Computed values

| Compound | Space group | Case | Theory | Remark | Result |
|---|---|---|---|---|---|
| monoclinic ZrWMoN2 | Cc | (010) surface, 10.4 Å thin film | PBEsol+DMFT | - | electronic heat capacity coefficient γ 5.720 mJ/(mol K²) |
| monoclinic Mn4O7F | P21 | - | r2SCAN+U | - | energy above hull 51 meV/atom; states at Fermi level 0.05 per eV per atom; unenhanced Sommerfeld coefficient 1.3 mJ/(mol K²); density 5.06 g/cm³ |
| monoclinic ZnNb2Se4 | C2/m | - | r2SCAN | - | energy above hull 102 meV/atom; cohesive energy 4.37 eV/atom; states at Fermi level 0.35 per eV per atom; unenhanced Sommerfeld coefficient 5.81 mJ/(mol K²); density 6.66 g/cm³ |
| orthorhombic CsPd2F5 | Imma | - | r2SCAN | - | isochoric heat capacity (50 K) 57.6 J/(mol K); isochoric heat capacity (100 K) 105.6 J/(mol K); isochoric heat capacity (200 K) 155.2 J/(mol K); isochoric heat capacity (298 K) 176.0 J/(mol K); isochoric heat capacity (600 K) 192.8 J/(mol K); isochoric heat capacity (1000 K) 196.8 J/(mol K) |
| Ru3Co2Ni5 | R-3m | - | PBEsol+DMFT | - | electronic heat capacity coefficient γ 56.53 mJ/(mol K²) |
| HfO2-GeO2 glass (molar ratio 95:5) | - | - | r2SCAN+rVV10 | a learned potential made the glass | vibrational entropy at 300 K 2.43 k_B per atom; zero-point energy 68.1 meV/atom |
| Ti2SeS3 | R-3m | - | r2SCAN+rVV10 | - | energy above hull 14 meV/atom; cohesive energy 5.08 eV/atom; states at Fermi level 0.07 per eV per atom; unenhanced Sommerfeld coefficient 0.96 mJ/(mol K²); density 3.63 g/cm³ |
| triclinic B13As3 | P1 | - | r2SCAN+rVV10, harmonic | - | ratio of the lowest phonon gap's upper edge to its lower (1 if there is no gap) by r2SCAN 1.03; zero-point energy by r2SCAN 114.3 meV per atom; vibrational entropy at 298 K by r2SCAN 146 J/(mol K) |
| orthorhombic YSc2As | Cmcm | - | r2SCAN | - | energy above hull 53 meV/atom; cohesive energy 4.62 eV/atom; states at Fermi level 0.76 per eV per atom; unenhanced Sommerfeld coefficient 7.20 mJ/(mol K²); density 4.50 g/cm³ |
| Ca2Ni2Rh | Immm | - | r2SCAN | - | energy above hull 29 meV/atom; cohesive energy 4.02 eV/atom; states at Fermi level 0.42 per eV per atom; unenhanced Sommerfeld coefficient 5.00 mJ/(mol K²); density 5.44 g/cm³ |
| triclinic CuSb6O8(SO4)2 | P-1 | - | r2SCAN+rVV10 | - | isochoric heat capacity (50 K) 115 J/(mol K); isochoric heat capacity (100 K) 233 J/(mol K); isochoric heat capacity (200 K) 372 J/(mol K); isochoric heat capacity (298 K) 458 J/(mol K); isochoric heat capacity (600 K) 562 J/(mol K); isochoric heat capacity (1000 K) 600 J/(mol K) |
| hexagonal Mo3VS8 | P-6m2 | under 1.5 GPa | PBEsol+DMFT | - | electronic heat capacity coefficient γ 11.40 mJ/(mol K²) |